First-principles data

formula	symmetry	method	result
Zn3MgS4	Cmmm	r²SCAN	conventional cell volume (16 atoms) 264.6 Å³
Mg3Pt5	#65	r²SCAN	conventional cell volume 245.4 Å³; number of formula units Z 2; volume per atom 15.34 Å³